Computed values

At the vdW-DF3-opt1 level, Pb8Se3Te2S3 [P2/m] (remark: doubtful: it includes the strain energy of another functional's geometry) shows a ΔE_mix vs. P2/m Pb8Se3Te5 and P2/m Pb8Se3S5 of 33.53 meV per atom.